Within r²SCAN+U, NaTl3VCl6 (R-3m, rhombohedral) (remark: the magnetic order is undecided) is found to have a total spin moment of 0.00 μB per formula unit.